Zr8Co2Pt [C2/m] by DFT (r2SCAN) => interband imaginary permittivity ε″ at 0.5 eV 64, interband imaginary permittivity ε″ at 0.75 eV 57, interband imaginary permittivity ε″ at 1 eV 46, interband imaginary permittivity ε″ at 1.25 eV 40, interband imaginary permittivity ε″ at 1.5 eV 34, interband imaginary permittivity ε″ at 2 eV 23
K$_{3}$SiS$_{3}$ [C2/m] by r2SCAN+rVV10 => theoretical band gap 3.5 eV
La12Ni6P [Im-3] by DFT (r2SCAN) => E$_{f}$ -0.3 eV atom⁻¹
Sc$_{6}$CrRu$_{5}$ [Cmmm] by DFT (r2SCAN) => 3d-projected electron count per Sc site in the occupied bands 1.8, mean energy of the filled scandium 3d states measured from the Fermi level -1.82 eV, 3d-projected electron count per Cr site in the occupied bands 4.9, mean energy of the filled chromium 3d states measured from the Fermi level -2.00 eV, 4d-projected electron count per Ru site in the occupied bands 7.6, mean energy of the filled ruthenium 4d states measured from the Fermi level -1.73 eV
CaIr(BO$_{3}$)$_{2}$ [R$\bar{3}$], T = 300 K by DFT (r2SCAN) => κ$_{L}$ 12 W/(m K), lattice thermal conductivity κ$_{l}$ in the absence of isotopic disorder 12 W/(m K), lattice thermal conductivity at a grain size of 100 nm 7.3 W/(m K), phononic thermal diffusivity 4.8 mm²/s, ρc_v 2.46 MJ/(m³ K), heat-capacity-weighted anharmonic linewidth (% of frequency) 1.2
LaCo6Si6 [C2/m] by DFT (r2SCAN) => mean atomic volume 13 Å^3/atom
Ag2Cd3P10 [R3m], N on P's site, site 9b at 0.18 0.82 0.24, in the growth that favours it most by r2SCAN with HSE06 band edges => formation energy ΔE$_{f}$ with the Fermi level at the center of the bandgap 1.63 eV
Ca$_{2}$YSbO$_{6}$ [R$\bar{3}$] by DFT (r2SCAN) => centre of the most intense infrared absorption band 381 cm⁻¹, intensity of the strongest infrared line 2532 km/mol, total IR intensity 7957 km/mol, wavenumber of the highest-lying longitudinal polar phonon 730 cm⁻¹
Fm-3m Pt(110) on P21/c LaTaO4(100) by r2SCAN+rVV10 => shortest nearest-neighbor distance across the interface 2.07 Å, interfacial dipole energy 1.95 eV
CuGePS [R3m] by r2SCAN with spin–orbit coupling (remark: The undoped crystal's own electrons and holes change the coefficient by 10 μV/K or more up to 10¹⁹ per cm³ at 300 K, up to 10²⁰ at 600 K and up to 10²⁰ at 900 K, and the second set's often at heavier doping and lower temperature too. Those values, of which some even have their sign reversed, hang on the gap, and on giving electrons and holes the same relaxation time. r2SCAN usually makes a gap too narrow. HSE06 gives these bands a gap of 0.63 eV) => relaxation-time-normalized electrical conductivity of the undoped crystal parallel to the a axis at 300 K 1.8 ×10¹⁸ per Ω m s, relaxation-time-normalized electrical conductivity of the undoped crystal parallel to the a axis at 600 K 7.2 ×10¹⁸ per Ω m s, relaxation-time-normalized electrical conductivity of the undoped crystal parallel to the a axis at 900 K 15 ×10¹⁸ per Ω m s, σ$_{c}$/τ (undoped, 300 K) 0.90 ×10¹⁸ per Ω m s, σ$_{c}$/τ (undoped, 600 K) 3.3 ×10¹⁸ per Ω m s, σ$_{c}$/τ (undoped, 900 K) 6.4 ×10¹⁸ per Ω m s
Y3GeTe2 [Immm] by r2SCAN+rVV10 => stiffness matrix element C$_{11}$ 121 GPa, stiffness matrix element C$_{12}$ 18.7 GPa, stiffness matrix element C$_{13}$ 58.2 GPa, stiffness matrix element C$_{22}$ 175 GPa, stiffness matrix element C$_{23}$ 23.2 GPa, stiffness matrix element C$_{33}$ 111 GPa
tetragonal copper cadmium germanium selenide, v$_{\mathrm{Cu}}$, defect formation energy minimized over growth conditions by r2SCAN with HSE06 band edges => defect formation energy of the 0 charge state for E$_{F}$ at the valence band edge 0.64 eV, defect formation energy of the -1 charge state for E$_{F}$ at the valence band edge 0.69 eV